Calculated properties

With vdW-DF-cx, we obtain for D022 VAl3 (I4/mmm) a site-resolved spin magnetic moment of V of 0.00 μB.